DFT results

compound & symmetry & functional & result \\
\hline
GaLaSr$_2$O$_5$ & Ima2, no. 46 & an estimate of Ce³⁺'s light (r2SCAN+U ΔSCF and a learned potential's force constants) & predicted Stokes shift ΔS of the Ce³⁺ activator 0.35 eV; estimated PL linewidth of each Ce(III) doublet component at T = 300 K 240 meV \\
SnGaIrCa & Amm2, no. 38 & HSE06 & calculated E$_g$ 0.00 eV \\